DFT results

AlB2-type VB₂ by PW91 → calculated energy gap 0.00 eV; vs measured: band gap 0 eV (a metal, no gap)